Compound & Theory & Remark & Electron injection barrier [eV] & Hole injection barrier [eV] \\
\hline
Cmcm SrSn(010) on P63/mmc WSe2(0001) & r2SCAN+rVV10 with HSE06 band edges & this method failed a lab check: a barrier's change between two metals on one substrate & 0.34 & 1.07 \\